- Cu1 La1 Te2 in P2$_{1}$/c, #14: r2SCAN with spin–orbit coupling SOC-induced valence-band spin splitting 0.00 meV, valence-band spin-splitting coefficient α 0.00 eV Å, conduction-electron spin splitting 0.00 meV, spin-splitting parameter α of the conduction band 0.00 eV Å
- Cl7 S1 Ta3 in Cm, #8: r2SCAN with spin–orbit coupling SOC-induced valence-band spin splitting 20 meV, conduction-electron spin splitting 11 meV, spin-splitting parameter α of the conduction band 0.17 eV Å